DFT results

LaRhSi (P4/nmm)
functional: r²SCAN
mean Bader basin volume (La): 27.2 Å³
mean Bader basin volume (Rh): 18.3 Å³
mean Bader basin volume (Si): 20.7 Å³

rhombohedral C5Hf4Ta (R-3m)
functional: r²SCAN
mean Bader basin volume (Hf): 11.0 Å³
mean Bader basin volume (Ta): 11.1 Å³
mean Bader basin volume (C): 13.4 Å³